Task: estimate the r²SCAN+U result for a (0 1 -1)-oriented surface of zirconium molybdenum oxide Zr2MoO6 (P-1) (outermost layer O, subsurface O and Zr2MoO2).
Answer: out-of-plane displacement of outer oxygen atoms (positive away from the slab centre) 0.13 Å

Task: estimate the DFT-r2SCAN result for intermetallic La2Ni5Ga4 (Fmmm).
Answer: second-order elastic constant C11 168 GPa, second-order elastic constant C12 73.0 GPa, second-order elastic constant C13 108 GPa, second-order elastic constant C22 125 GPa, second-order elastic constant C23 80.1 GPa and second-order elastic constant C33 172 GPa

Task: estimate the DFT-HSE06 result for SiO2S (R-3m).
Answer: calculated Eg^dir 4.12 eV

Task: estimate the r²SCAN+rVV10 result for C6H10Cu2N20 (P21/c).
Answer: E above hull 403 meV atom⁻¹, energy of cohesion 4.33 eV per atom and density 2.08 g/cm^3

Task: estimate the r²SCAN+rVV10 result for CsHgCl2 (I4/mmm).
Answer: ε2^inter(3 eV) 1.5 and ε2^inter(5 eV) 1.5

Task: estimate the DFT-r2SCAN result for Au5GeBi (P4/mmm).
Answer: optical absorption per unit volume of a small spherical particle in water between 400 and 700 nm 14 μm²/μm³ and optical absorption per unit volume of a small spherical particle in water between 700 and 1350 nm 3.7 μm²/μm³

Task: estimate the DFT-HSE06 result for a (1 1 0)-oriented surface of magnesium carbide Mg2C3 (Pnnm) (outermost layer Mg, subsurface C, from the bulk band edges).
Answer: surface electron affinity (EA) 1.26 eV

Task: estimate the DFT-r2SCAN result for Ge substituting for Si in Pt3Si (Pnma) (1 in 8).
Answer: density of states within about 0.4 eV of the Fermi energy 0.294 states/eV per atom

Task: estimate the rev-vdW-DF2 result for SnTeSe (P-3m1) ((2+2) SL).
Answer: density 6.450 g/cm^3, mean distance to the closest neighbouring atom 2.909 Å, a-axis length 4.156 Å, lattice constant c 11.20 Å, average distance between Se and its 3 nearest neighbours 2.849 Å and average distance between Te and its 3 nearest neighbours 3.029 Å

Q: What does DFT-r2SCAN give for the silver indium telluride AgInTe2 (I-42m) (under biaxial strain of -1% in the (110) plane)?
A: The lowest q = 0 optical phonon frequency ν_opt (minus sign if imaginary) is 31.76 1/cm, the average high-frequency dielectric constant is 7.874 and the n∞ (orientational average) is 2.806.
In experiments on unstrained AgInTe2 (I-42d), the electronic permittivity is 6.48 (300 K, E perpendicular to [111]). In experiments on unstrained AgInTe2 (chalcopyrite, I-42d), the refractive index is 3.4.

Task: estimate the DFT-r2SCAN result for the holmium platinum silicide HoPt2Si2 (P4/nmm).
Answer: Ho 5d partial density of states at the Fermi level per eV per Ho atom 0.62, Pt 5d partial density of states at the Fermi level per eV per Pt atom 0.33 and Si 3p partial density of states at the Fermi level per eV per Si atom 0.31

Task: estimate the DFT-HSE06 result for Pt4Co4Si3Ge (Pm).
Answer: net spin moment 0.45 μB per atom

Task: estimate the rev-vdW-DF2 result for AlGa3Se3S (P3m1) (under biaxial strain of +1.5% in the (0001) plane).
Answer: E_strain 3.347 meV atom⁻¹ and average in-plane normal stress (+ tensile, − compressive) 1.599 GPa

Q: What does r²SCAN+rVV10 give for tetragonal tin dioxide (110) on monoclinic HgCdO2(100)?
A: The separation work is 0.968 J/m^2, the minimum atom–atom distance between film and substrate is 2.10 Å and the interface dipole barrier is 0.720 eV.

Q: What does r²SCAN+rVV10 give for intermetallic Sc4Bi3 (I-43d)?
A: The elastic shear modulus is 35.2 GPa, the Young's modulus E is 90.3 GPa, the Poisson's ratio σ is 0.28, the density is 7.68 g/cm^3, the bulk modulus of elasticity is 69.6 GPa and the elastic anisotropy index Aᵁ is 0.12.

Task: estimate the r²SCAN+U shifted to the HSE06 gap result for V4O3F9 (P1).
Answer: calculated onset energy in excess of the band gap Eg 0.22 eV, lowest photon energy with direct absorption coefficient α_dir ≥ 10 μm⁻¹ 2.86 eV, absorption coefficient at 589 nm from direct transitions 0.00 per μm and limiting efficiency of a 0.5-micrometre-thick solar cell based on the direct absorption spectrum 9.8 %

Task: estimate the DFT-r2SCAN result for Sc2Sr3O5Cl2 (I4/mmm).
Answer: E above hull 0.0 meV atom⁻¹, energy of cohesion 5.89 eV per atom and density 4.19 g/cm^3

Q: What does DFT-r2SCAN give for ScTiSb (P4/nmm)?
A: The density is 5.66 g/cm^3, the energy relative to competing phases is -17 meV atom⁻¹, the energy of cohesion is 4.57 eV per atom and the density of states at the Fermi energy is 0.73 per eV per atom.

Q: What does PBEsol+U give for Cd3MgSe2Te2 (Cmm2)?
A: The harmonic mean of the directional hole effective masses is 0.226 mₑ.

Q: What does r²SCAN+rVV10 with HSE06 band edges give for kagome CoSn(10-10) on top of tetragonal silver gallium selenide (110) (remark: this method failed a lab check: a barrier's change between two metals on one substrate)?
A: The Ec − EF at the interface is 0.35 eV and the EF − Ev at the interface is 1.04 eV.

Q: What does DFT-r2SCAN give for Y8GeP3S4(10-11) (R-3m) (outermost layer a half layer of Y, subsurface P2S2 and, on the other side, outermost layer a half layer of Y, subsurface GePS2)?
A: The average surface energy is 1.59 J/m^2 and the azimuthally averaged mean surface stress (tensile > 0) is -0.2 N/m.

Q: What does DFT-PBEsol give for the mercury magnesium sulfide Hg3MgS4 (Amm2) (remark: without LO-TO splitting)?
A: The highest-frequency Γ mode without LO–TO splitting is 331 1/cm.

Task: estimate the r²SCAN+rVV10 result for GeIr2S3 (P21).
Answer: density 9.75 g/cm^3, energy relative to competing phases 10 meV atom⁻¹, energy of cohesion 5.29 eV per atom and density of states at the Fermi energy 0.08 per eV per atom

Task: estimate the DFT-r2SCAN result for intermetallic MnCr3Pt12 (Im-3m).
Answer: bulk modulus B0 237 GPa

Task: estimate the GLLB-SC result for AlBa2SbS5 (Pnma).
Answer: calculated Eg,dir − Eg (GLLB-SC) 0.15 eV

Task: estimate the r²SCAN+U result for MnOF (Imma).
Answer: formation energy from the elements -2.36 eV per atom

Task: estimate the DFT-r2SCAN result for intermetallic Y3FePd12 (P4/mmm).
Answer: average partial charge on yttrium by Bader partitioning 1.73 e, average partial charge on iron by Bader partitioning 0.85 e and average partial charge on palladium by Bader partitioning -0.50 e

Task: estimate the r²SCAN+rVV10 result for Ba2NiAuAs2 (P-6m2).
Answer: unscreened Drude plasma energy 3.01 eV, minimum unscreened ħω_p over polarizations 0.23 eV, lowest plasmon energy 11.35 eV, αs (opaque sample) 60 %, VLT (10 nm film) 46 % and width of the hyperbolic frequency range 0.16 eV

Task: estimate the DFT-r2SCAN result for the silver iridium sulfide AgIrS2 (P21/m).
Answer: average partial charge on silver by Bader partitioning 0.30 e, average partial charge on iridium by Bader partitioning 0.62 e and average partial charge on sulfur by Bader partitioning -0.46 e

Task: estimate the r²SCAN+rVV10 result for C11H11ClO3 (P21).
Answer: second-order elastic constant C44 2.4 GPa, second-order elastic constant C55 5.2 GPa, second-order elastic constant C66 7.6 GPa, second-order elastic constant C15 1.3 GPa, second-order elastic constant C25 0.7 GPa and second-order elastic constant C35 -7.2 GPa

Task: estimate the DFT-PBEsol result for the indium gallium nitride In3GaN4 (P-4m2).
Answer: calculated bandgap 0.00 eV

Task: estimate the r²SCAN with HSE06 band edges result for a N-for-O substitution in lanthanum yttrium oxide La3YO6 (R-3) (18f (0.03, 0.21, 0.41), growth conditions giving the lowest defect formation energy).
Answer: defect formation energy of the +2 charge state for EF at the valence band edge -1.24 eV, defect formation energy of the +1 charge state for EF at the valence band edge 0.52 eV, defect formation energy of the 0 charge state for EF at the valence band edge 1.91 eV and defect formation energy of the -1 charge state for EF at the valence band edge 4.18 eV